Calculated properties

formula; space group; functional; result
cubic BaCl₃Li; Pm3̄m; PBE+D3; unit cell volume (Z = 1) 115.7 Å³
tetragonal AsGaIn₄N₄; I4̄m2; r2SCAN; "unit cell volume 335.2 Å³; number of atoms in the cell 20"
monoclinic C₁₁H₁₈O₃S₂; C2; r²SCAN+rVV10; "volume of the unit cell 1198 Å³; number of atoms in the cell 136"
half-Heusler DyNiSb; -; PBE+D3; "conventional cell volume 246.5 Å³; number of formula units Z 4"
tetragonal CoNiSi₄; P4/mmm; PBE; "unit-cell volume 78.01 Å³; number of atoms in the cell 6"
CdI2-type MgBr2; P-3m1; PET-OMat-S+D3(BJ) (machine-learned potential); "unit-cell volume (Z = 1) 78.85 Å³; volume per atom 26.28 Å³"
Ti2ReSe2Te4; P3m1; rVV10; "cell volume 236.2 Å³; number of atoms in the cell 9"
cubic Ba₂CrMgO₆; Fm3̄m; r²SCAN+U; unit cell volume (40 atoms) 499.6 Å³
RuCo2CuNiAl5; Amm2; PBEsol; "unit cell volume 241.7 Å³; number of formula units Z 2"
monoclinic Ca₂O₇Ta₂; C2; r2SCAN; volume of the conventional unit cell (Z = 28) 3970 Å³
face-centered cubic Au; -; PBE; unit cell volume (4 atoms) 71.68 Å³
rhombohedral Ag₄MgSrZn₂; R3̄m; r2SCAN; unit-cell volume (hexagonal axes, 24 atoms) 488.4 Å³
Na3YCl6; R-3; PBEsol; volume of the conventional unit cell (hexagonal axes, Z = 3) 792.3 Å³
TiVGe2Si2; F222; r2SCAN; "unit cell volume 339.3 Å³; number of atoms in the cell 24"
triclinic AsGe₈Mg₈N₃₁Sn₈Zn₈; P1; r2SCAN; volume of the unit cell (64 atoms) 823.0 Å³
rhombohedral O₆VY₃; R3̄; r²SCAN+U; "cell volume V (hexagonal axes) 816.0 Å³; number of atoms in the cell 60"
Mg2ZnO3; P63mc; r2SCAN; "unit cell volume 141.6 Å³; number of atoms in the cell 12; volume per atom 11.80 Å³"
orthorhombic Cu₃Sr₂Zn; Fmmm; r2SCAN; "conventional cell volume (48 atoms) 1098 Å³; volume per atom 22.87 Å³"
monoclinic CuGaO₆Sc₂Zn; C2/m; r2SCAN; unit cell volume (Z = 4) 521.0 Å³
tetragonal Mn₂RuTi₃; P4/mmm; PET-OMat-S (machine-learned potential); unit-cell volume (6 atoms) 82.47 Å³
LaNaTa2O7; I-4m2; PBEsol; volume of the conventional unit cell (22 atoms) 322.3 Å³
monoclinic As₂Ba₃In₂P₂; C2; MACE-MPA-0+D3(BJ) (machine-learned potential); volume of the conventional unit cell (Z = 4) 1099 Å³
tetragonal GeSi₃W₂; P4mm; PET-MAD-S 1.6 (machine-learned potential); "unit cell volume 82.54 Å³; number of formula units Z 1; volume per atom 13.76 Å³"
tetragonal Cu₄MgSi₃Sr₂; P4̄m2; r2SCAN; "volume of the unit cell 180.3 Å³; number of atoms in the cell 10"
monoclinic LiNa₅O₃; P2/c; PBE; "conventional cell volume 254.2 Å³; number of atoms in the cell 18; volume per atom 14.12 Å³"
trigonal Co₂Cu₂In₃Sb₃; P3m1; MACE-MPA-0 (machine-learned potential); volume of the unit cell (10 atoms) 199.1 Å³
Cu3N; P6322; SevenNet-l3i5 (machine-learned potential); "unit cell volume 89.44 Å³; number of formula units Z 2"
trigonal Ge₂S₅Sc₂; P3̄m1; rev-vdW-DF2; "cell volume 185.9 Å³; number of formula units Z 1; volume per atom 20.65 Å³"
tetragonal C₂NiTh₂; I4/mmm; r2SCAN; "unit cell volume 174.7 Å³; number of formula units Z 2"
monoclinic Pb₄Se₃Te₃Zn₂; Cm; SOGGA; "conventional cell volume 688.1 Å³; number of atoms in the cell 24; volume per atom 28.67 Å³"
monoclinic AlMo₂NaO₈; C2/c; r2SCAN; conventional cell volume (Z = 4) 671.5 Å³
orthorhombic Be₂Se₅SnZn₂; Imm2; r2SCAN; "unit cell volume (Z = 2) 445.3 Å³; volume per atom 22.27 Å³"